DFT results

With WC, we obtain for BaGa2Si2Sr (space group Pmm2) (remark: doubtful: it includes the strain energy of another functional's geometry) a formation energy referenced to the P-6m2 phases of SrGaSi and BaGaSi of 6.331 meV atom⁻¹.